First-principles data

Crystal  Symmetry  Functional  Result
VSnS4  I-4  PBEsol+DMFT  Sommerfeld coefficient γ 13.248 mJ/(mol K²)
tetragonal Sr2Pt3AlSi4  P-4m2, tetragonal  DFT (r2SCAN)  E above hull 36 meV per atom; cohesive energy of the solid 5.16 eV per atom; Fermi-level density of states 0.35 per eV per atom; bare linear specific-heat coefficient γ_b 8.2 mJ/(mol K²); ρ 8.09 g/cm3; E_form (SOC) -0.863 eV per atom
YIrAl  Pbcm  DFT (r2SCAN)  E above hull 25 meV per atom; cohesive energy of the solid 5.93 eV per atom; Fermi-level density of states 0.57 per eV per atom; bare linear specific-heat coefficient γ_b 4.02 mJ/(mol K²); ρ 8.71 g/cm3; E_form (SOC) -0.975 eV per atom
orthorhombic Ba5In4Te4S7  Imm2, orthorhombic  r2SCAN+rVV10  C_V,m at 50 K 218 J/(mol K); C_V,m at 100 K 358 J/(mol K); C_V,m at 200 K 450 J/(mol K); C_V,m at 298 K 476 J/(mol K); C_V,m at 600 K 492 J/(mol K); C_V,m at 1000 K 496 J/(mol K)
orthorhombic La2Ga3Sn3  Pmmm, orthorhombic  DFT (r2SCAN)  E above hull 88 meV per atom; cohesive energy of the solid 3.81 eV per atom; Fermi-level density of states 0.46 per eV per atom; bare linear specific-heat coefficient γ_b 8.64 mJ/(mol K²); ρ 7.03 g/cm3; E_form (SOC) -0.540 eV per atom
hexagonal Sr3IrN3  P6_3/m, hexagonal  DFT (r2SCAN)  E above hull 40 meV per atom; cohesive energy of the solid 4.50 eV per atom; Fermi-level density of states 0.47 per eV per atom; bare linear specific-heat coefficient γ_b 7.70 mJ/(mol K²); ρ 6.08 g/cm3; E_form (SOC) -0.666 eV per atom
tetragonal Hf2N  P4_2/mnm, tetragonal  DFT (r2SCAN)  E above hull 13 meV per atom; cohesive energy of the solid 7.19 eV per atom; Fermi-level density of states 0.40 per eV per atom; bare linear specific-heat coefficient γ_b 2.85 mJ/(mol K²); ρ 13.37 g/cm3; E_form (SOC) -1.349 eV per atom
tetragonal TiCu2Zn  P4/mmm, tetragonal  PBEsol+DMFT  Sommerfeld coefficient γ 9.608 mJ/(mol K²)